Computed values

Cu₄PtY (F4̄3m) / r2SCAN / N(EF) including spin-orbit coupling: 0.67 per eV per atom / cohesive energy including spin-orbit coupling: 4.54 eV atom⁻¹
In2SnGeP4 (Fmm2) / r2SCAN / N(EF) including spin-orbit coupling: 0.09 per eV per atom
AgPt₆Mg₅ (Immm) / r2SCAN / N(EF) including spin-orbit coupling: 0.26 per eV per atom
RhTi₂Hf (P4/mmm) / r2SCAN / N(EF) including spin-orbit coupling: 1.05 per eV per atom / cohesive energy including spin-orbit coupling: 5.57 eV atom⁻¹
HfNp₃Rb₄S₈ (R3̄m) / r²SCAN+rVV10 / N(EF) including spin-orbit coupling: 0.24 per eV per atom
Au₂PtSc (P4mm) / r2SCAN / N(EF) including spin-orbit coupling: 0.27 per eV per atom
IrCoMnTa (Pmmm) / r2SCAN / N(EF) including spin-orbit coupling: 0.44 per eV per atom / cohesive energy including spin-orbit coupling: 5.82 eV atom⁻¹
Ga₄Pt₅Sr₂ (Fmmm) / r2SCAN / N(EF) including spin-orbit coupling: 0.32 per eV per atom
AuGe2S2 (C2/m) / r²SCAN+rVV10 / N(EF) including spin-orbit coupling: 0.28 per eV per atom
AuTa2S6 (C2/m) / r²SCAN+rVV10 / N(EF) including spin-orbit coupling: 0.24 per eV per atom
SnY₄Se₂S (Imma) / r²SCAN+rVV10 / N(EF) including spin-orbit coupling: 0.31 per eV per atom
PtPd₁₄Te (Amm2) / r2SCAN / N(EF) including spin-orbit coupling: 1.39 per eV per atom